Task: estimate the r²SCAN shifted to the HSE06 gap + spin-orbit coupling result for Ba2Pa2O7 (space group Imma).
Answer: refractive index extrapolated to infinite wavelength 1.92, clamped-ion dielectric permittivity ε(∞) 3.68, index of refraction at 589 nm 1.95, birefringence Δn at long wavelengths 0.021, birefringence Δn at 589 nm 0.022 and V-number 42

Task: estimate the r²SCAN+U result for LiTl₄Ni₄O₁₂ (space group P1).
Answer: E above hull 128 meV atom⁻¹, mass density 9.17 g/cm3 and formation enthalpy with spin-orbit coupling -0.917 eV atom⁻¹

Task: estimate the r2SCAN result for La(CN₂)F (space group P2₁/m) (T = 600 K).
Answer: median mean free path of heat-carrying phonons 8.1 nm, median vg of heat-carrying phonons 2.8 km/s and τ_median of heat-conducting phonons 2.6 ps

Q: What does r2SCAN give for BaAgNaSe2 (space group Cmme) (remark: doubtful)?
A: The mh* (harmonic average over directions) is 0.689 m₀.